Simulation summary

compound; space group; functional; result
K2AgSb; Cmcm; DFT-r2SCAN; "unit cell volume 547.9 Å³; number of atoms in the cell 16"
CuPt-ordered Ga2AsP; R3m; DFT-r2SCAN; "unit cell volume (hexagonal axes) 257.6 Å³; number of atoms in the cell 12"
HfNbZr2Ti4As4; Amm2; MACE-MPA-0 (machine-learned potential); "conventional cell volume 409.7 Å³; number of atoms in the cell 24"
TiIr3; R-3m; DFT-r2SCAN; unit cell volume (hexagonal axes, 12 atoms) 174.1 Å³
ScGaN2; P3m1; MS2; "unit-cell volume 52.41 Å³; number of formula units Z 1"
Hf4IrAg; P4/mmm; DFT-r2SCAN; "cell volume 117.8 Å³; number of atoms in the cell 6"
Y4GeSiTe2; P2/m; r2SCAN+rVV10; "cell volume (8 atoms) 218.6 Å³; volume per atom 27.33 Å³"
Mn2Co3NiSi3; P6_3/mcm; DFT-r2SCAN; "unit cell volume 200.3 Å³; number of formula units Z 2"
PtNiAl2; Pmn2_1; DFT-PBE; volume of the conventional unit cell (Z = 2) 112.8 Å³
Zr5NiSb3; P6_3/mcm; DFT-r2SCAN; "volume of the unit cell 372.2 Å³; number of formula units Z 2"
HfZrBr4Cl4; P2; PET-MAD-S 1.6+D3(BJ) (machine-learned potential); "conventional cell volume 299.5 Å³; number of formula units Z 1; volume per atom 29.95 Å³"
ZnCdTe2; Cm; PBEsol+D3(BJ); "unit-cell volume 472.8 Å³; number of formula units Z 4"
Mn2O(OH)3; C2/m; r2SCAN+U+rVV10; "unit cell volume 308.2 Å³; number of formula units Z 4"
D022 niobium trialuminide; -; PET-OMAD-S (machine-learned potential); cell volume V (Z = 2) 125.2 Å³
CaAu2In; P4/mmm; DFT-r2SCAN; "unit cell volume (4 atoms) 86.25 Å³; volume per atom 21.56 Å³"
Pt2Te3; P2_1/m; r2SCAN+D4; unit cell volume (10 atoms) 236.0 Å³
KRbLaYTe4; P2/m; DFT-r2SCAN; "cell volume 309.7 Å³; number of formula units Z 1"
SrCa2Pd2Pt7; R-3m; DFT-r2SCAN; cell volume (hexagonal axes, Z = 3) 668.2 Å³
CoNiAl3; R3m; DFT-PBEsol; "unit cell volume (hexagonal axes) 199.1 Å³; number of formula units Z 3"
PbSi4Ge4C; P1; DFT-r2SCAN; "unit cell volume 203.3 Å³; number of atoms in the cell 10; volume per atom 20.33 Å³"
Ac3P2S; Immm; DFT-r2SCAN; volume of the conventional unit cell (Z = 2) 364.7 Å³
Ti2InN; P6_3/mmc; DFT-PBEsol; volume of the conventional unit cell (8 atoms) 112.2 Å³
Ti3WCo8; R3m; SevenNet-l3i5 (machine-learned potential); "volume of the conventional unit cell (hexagonal axes) 438.4 Å³; number of atoms in the cell 36"
Sr4SeTe2S; Cmmm; HISS+SOC; "volume of the unit cell 534.5 Å³; number of atoms in the cell 16"
LiInGaGeSb; R3m; r2SCAN+rVV10; "volume of the conventional unit cell (hexagonal axes, Z = 3) 361.2 Å³; volume per atom 24.08 Å³"
Sc2RhGa; Fm-3m; DFT-r2SCAN; conventional cell volume (Z = 4) 282.6 Å³
diantimony trioxide (Sb2O3); Fdd2; DFT (LDA); "unit cell volume 864.5 Å³; number of atoms in the cell 40; volume per atom 21.61 Å³"
CrB; Cmcm; DFT-PBEsol; "unit cell volume 65.11 Å³; number of atoms in the cell 8; volume per atom 8.139 Å³"
C6H7N3OS; P2_1/c; rVV10; unit-cell volume (72 atoms) 740.9 Å³
CuInGa3; P21/m; DFT-r2SCAN; "unit cell volume 177.8 Å³; number of atoms in the cell 10"
tetragonal bismuth cobaltate; -; r2SCAN+rVV10; "unit-cell volume 64.25 Å³; number of atoms in the cell 5"
Bi2FeAlO6; Fm-3m; DFT-PBE; conventional cell volume (40 atoms) 439.9 Å³